DFT results

| Crystal | Space group | Functional | Result |
|---|---|---|---|
| Ni3In2Bi2 | C2/m | r2SCAN | cell volume (14 atoms) 269.0 Å³; volume per atom 19.21 Å³ |
| B2 LuZn | Pm-3m | rev-vdW-DF2 | cell volume 41.48 Å³; number of formula units Z 1 |
| Co7Si | Fm-3m | r2SCAN | cell volume (Z = 4) 346.2 Å³ |
| KAgF6 | R-3m | PET-MAD-S 1.6+D3(BJ) (machine-learned potential) | cell volume (hexagonal axes) 344.9 Å³; number of atoms in the cell 24 |